First-principles data

1. Cu8Ga7O16Os in P1, triclinic: r2SCAN meta-GGA (remark: the magnetic order is undecided) magnetic moment 1.00 μB per formula unit
2. Ce2N in R-3m, rhombohedral: r2SCAN meta-GGA magnetic moment 0.00 μB per formula unit
3. GaK2Np3O12 in P-1, triclinic: r2SCAN+U magnetic moment 0.00 μB per formula unit
4. InGa7N8 in Cm: r2SCAN+rVV10 magnetic moment 0.00 μB per formula unit
5. BeCaHSb in P3m1, trigonal: r2SCAN meta-GGA magnetic moment 0.00 μB per formula unit
6. Cl2GaH in P-1, triclinic: r2SCAN+rVV10 magnetic moment 0.00 μB per formula unit
7. O5VW in Cc, monoclinic: vdW-DF (remark: another spin order may be lower) magnetic moment 1.00 μB per formula unit
8. La2Nb2O12SrW in I41/a, tetragonal: r2SCAN meta-GGA magnetic moment 0.00 μB per formula unit
9. AuCrCuO5 in Cmc21, orthorhombic: r2SCAN+U magnetic moment 0.00 μB per formula unit
10. Pt5SeY3 in Pmmn, orthorhombic: r2SCAN meta-GGA magnetic moment 0.00 μB per formula unit
11. FeMoPPb in Pm, monoclinic: DFT (PBE) (remark: another spin order may be lower) magnetic moment 0.96 μB per formula unit
12. ErAgF4 in P4/mmm: r2SCAN meta-GGA (remark: 4f moments left out) magnetic moment 0.00 μB per formula unit
13. Br3K3Mg4Se4 in Cmc21, orthorhombic: r2SCANh magnetic moment 0.00 μB per formula unit
14. Cs6FeMnO5 in Cm, monoclinic: PBE+U (remark: another spin order may be lower) magnetic moment 1.00 μB per formula unit
15. Li6Ir2Ga3 in R-3m: r2SCAN meta-GGA magnetic moment 0.00 μB per formula unit
16. GeH8O16Si3Sr4 in P2, monoclinic: r2SCAN meta-GGA magnetic moment 0.00 μB per formula unit
17. antimony telluride in Cmcm, orthorhombic: rev-vdW-DF2 magnetic moment 0.00 μB per formula unit
18. Ga2SeTeZr2 in P4mm, tetragonal: r2SCAN+rVV10 magnetic moment 0.00 μB per formula unit
19. PdCd4 in Im-3m: r2SCAN meta-GGA magnetic moment 0.00 μB per formula unit
20. Lu2O5Ti in P21/m, monoclinic: DFT (PBE) magnetic moment 0.00 μB per formula unit
21. Mn4VW in F-43m, cubic: r2SCAN meta-GGA magnetic moment 1.08 μB per formula unit
22. Nb3SiTe6 in Pnma, orthorhombic: r2SCAN+D4 (remark: the magnetic order is undecided) magnetic moment 0.4 μB per formula unit
23. CrVO4-type O4PV: DFT (PBE) (remark: not the ground state) magnetic moment 2.00 μB per formula unit
24. cadmium metaarsenate in P-31m, trigonal: r2SCAN+rVV10 magnetic moment 0.00 μB per formula unit
25. Na4PdAuH4 in P4/mmm: r2SCAN meta-GGA magnetic moment 0.00 μB per formula unit
26. GaNiSc in Pnma, orthorhombic: r2SCAN meta-GGA magnetic moment 0.00 μB per formula unit
27. CuTcO4 in P-3: r2SCAN+U+rVV10 magnetic moment 0.00 μB per formula unit
28. Y2BiGaO7 in P-1: r2SCAN meta-GGA magnetic moment 0.00 μB per formula unit
29. UN in Fm-3m: DFT (PBEsol) magnetic moment 1.1 μB per formula unit
30. Na2PuTe6Zr2 in C2/m, monoclinic: r2SCAN+rVV10 magnetic moment 0.00 μB per formula unit
31. Cu3PdCl8 in C2/m: r2SCAN+U+rVV10 magnetic moment 0.00 μB per formula unit
32. technetium tribromide in Pmmn, orthorhombic: r2SCAN+rVV10 magnetic moment 0.00 μB per formula unit